First-principles data

hexagonal BiCaNa (space group P6$_3$/mmc) by HSE06 hybrid DFT => calculated band gap E$_g$ 0.0 eV
hexagonal GaMn$_3$ by r2SCAN meta-GGA => theoretical density 6.70 g/cm³, energy above the lowest-energy combination of other phases -35 meV atom⁻¹, E$_{coh}$ 3.28 eV per atom, Fermi-level density of states 0.59 per eV per atom; vs expt.: GaMn3 (tetragonal, I4/mmm): density = 7184 kg/m³ (300 K, from X-ray cell)
BN (space group P-6m2), sheet, 1 layer by rev-vdW-DF2 => cleavage energy E$_{cl}$ 0.4 J m⁻²
pyrochlore neodymium dititanate (111) surface by r2SCAN meta-GGA (remark: may be polar) => surface formation energy 1.3 J m⁻²
trigonal nickel orthotellurate (space group P$\bar{3}$1c) by r²SCAN+U => theoretical density 6.08 g/cm³
RuVO4 (space group Cmmm) by DFT (PBE) => formation energy from the elements -1.7 eV per atom
tetragonal CrF$_6$Hg$_2$Mo (space group I4/mmm) by DFT (PBE) => maximum on-site magnetic moment 2.91 Bohr magnetons, μ_0M_s 0.00 T, unsigned degree of spin polarisation at E$_F$ 0.0 %
Se2S (space group C2) by rev-vdW-DF2 => magnetic moment 0.0 μB per atom
rock-salt ScS (space group Fm-3m), at 4 GPa by DFT (PBEsol) => electronic mean free path at T = 300 K 3.869 nm
monoclinic ordered MoSe$_{0.5}$Te$_{1.5}$ (space group Pm), sheet, 1L by PBE+D3(BJ) => cleavage energy E$_{cl}$ 0.6 J m⁻²
cubic Os$_2$ScZr (space group Fm$\bar{3}$m) by r2SCAN meta-GGA => theoretical density 12.67 g/cm³, energy above the lowest-energy combination of other phases -33 meV atom⁻¹, E$_{coh}$ 7.04 eV per atom, Fermi-level density of states 0.49 per eV per atom
rhombohedral calcium metagermanate (space group R$\bar{3}$c) by DFT (PBEsol) => lowest Γ-point phonon frequency excluding acoustic modes (imaginary reported as negative) 51.92 cm^-1, directionally averaged lattice thermal conductivity κ$_L$ at 300 K 2.244 W/(m K), lattice contribution to the thermal conductivity normal to the c axis at 300 K 2.250 W/(m K), lattice thermal conductivity in the c direction at 300 K 2.231 W/(m K), κ$_l$,avg (300 K, no isotope scattering) 2.249 W/(m K)
KZr3C2O2 (space group R-3m), wavelength: 633, thickness: 10 by r²SCAN, from the optical spectrum => free-carrier plasma energy 3.78 eV
zircon-type lutetium phosphate by HSE06 hybrid DFT => magnetic moment 0.0 μB per atom
cubic BaIn$_3$Rh (310) surface (space group Pm$\bar{3}$m) by r2SCAN meta-GGA => surface formation energy 0.8 J m⁻²
YGa2 (space group P6/mmm) by r2SCAN meta-GGA => in-plane ρ$_0$ × λ (⊥ c) 14.36 10⁻¹⁶ Ω m², bulk resistivity × MFP, c direction 18.65 10⁻¹⁶ Ω m²